Calculated properties

compound  symmetry  theory  result
BaCu₂P₂O₈  P1̄, No. 2  r2SCAN  formation energy relative to the convex hull 18 meV per atom; cohesion energy 5.19 eV per atom; density 4.16 g cm⁻³
LiK₂BS₃  C2, No. 5  r2SCAN  formation energy relative to the convex hull 0.0 meV per atom; cohesion energy 3.85 eV per atom; density 1.92 g cm⁻³
potassium thallium indium chloride K₃TlIn₂Cl₆  C2/m, No. 12  r²SCAN+rVV10  formation energy relative to the convex hull 64 meV per atom; cohesion energy 3.16 eV per atom; density 3.39 g cm⁻³; formation energy per atom including spin-orbit coupling -1.623 eV per atom
Cd3Zn3(BO3)4  R3  r2SCAN  formation energy relative to the convex hull 28 meV per atom; cohesion energy 5.01 eV per atom; density 5.06 g cm⁻³